Q: What does r²SCAN+rVV10 give for Bi4PtRh3Sr2 (#115)?
A: The 4d orbital population per Rh atom (occupied states) is 8.6, the occupied Rh 4d band center relative to the Fermi level is -2.14 eV, the 5d orbital population per Pt atom (occupied states) is 9.2, the occupied Pt 5d band center relative to the Fermi level is -3.27 eV, the 6s orbital population per Bi atom (occupied states) is 1.7 and the occupied Bi 6s band center relative to the Fermi level is -11.51 eV.

Task: estimate the r²SCAN result for TlAgSe2O6 (#15).
Answer: 6s orbital population per Tl atom (occupied states) 0.8, occupied Tl 6s band center relative to the valence band maximum -6.32 eV, 6p orbital population per Tl atom (occupied states) 0.8, occupied Tl 6p band center relative to the valence band maximum -4.48 eV, 4d orbital population per Ag atom (occupied states) 9.9 and occupied Ag 4d band center relative to the valence band maximum -1.74 eV

Task: estimate the r²SCAN result for Ho2InGe2 (P4/mbm).
Answer: 5d orbital population per Ho atom (occupied states) 2.2, occupied Ho 5d band center relative to the Fermi level -2.73 eV, 5s orbital population per In atom (occupied states) 1.1, occupied In 5s band center relative to the Fermi level -5.82 eV, 5p orbital population per In atom (occupied states) 2.0 and occupied In 5p band center relative to the Fermi level -3.52 eV

Task: estimate the r²SCAN result for double perovskite lanthanum magnesium titanate.
Answer: 2p orbital population per O atom (occupied states) 4.9 and occupied O 2p band center relative to the valence band maximum -1.78 eV

Q: What does r²SCAN give for YNi5Ge3 (Pnma)?
A: The 4d orbital population per Y atom (occupied states) is 2.3, the occupied Y 4d band center relative to the Fermi level is -3.06 eV, the 3d orbital population per Ni atom (occupied states) is 8.9, the occupied Ni 3d band center relative to the Fermi level is -2.12 eV, the 4s orbital population per Ge atom (occupied states) is 1.4 and the occupied Ge 4s band center relative to the Fermi level is -9.63 eV.

Q: What does r²SCAN+rVV10 give for C10H6Cl4GaNSe2 (#2)?
A: The 3p orbital population per Cl atom (occupied states) is 5.4 and the occupied Cl 3p band center relative to the valence band maximum is -2.06 eV.

Q: What does r²SCAN give for PtPdCoFe (#119)?
A: The 3d orbital population per Fe atom (occupied states) is 6.5, the occupied Fe 3d band center relative to the Fermi level is -3.62 eV, the 3d orbital population per Co atom (occupied states) is 7.7, the occupied Co 3d band center relative to the Fermi level is -2.52 eV, the 4d orbital population per Pd atom (occupied states) is 9.3 and the occupied Pd 4d band center relative to the Fermi level is -3.53 eV.

Q: What does r²SCAN+rVV10 give for C3H2O4 (P41212)?
A: The 2p orbital population per C atom (occupied states) is 2.1, the occupied C 2p band center relative to the valence band maximum is -6.20 eV, the 1s orbital population per H atom (occupied states) is 0.6, the occupied H 1s band center relative to the valence band maximum is -4.83 eV, the 2p orbital population per O atom (occupied states) is 4.4 and the occupied O 2p band center relative to the valence band maximum is -3.50 eV.